First-principles data

* SrMg2Pd2 [Pnma, No. 62]: DFT-r2SCAN volume 22.5 Å³ per atom